We ran r2SCAN meta-GGA on BaMg2GaSi [I4mm, no. 107] and found that its ρλ along the worst axis is 34.4 ×10⁻¹⁶ Ω m².